{"compound": "cubic Co4 Ta1 V1", "space_group": "F-43m", "method": "DFT-r2SCAN", "net moment [μB/atom]": 1.14}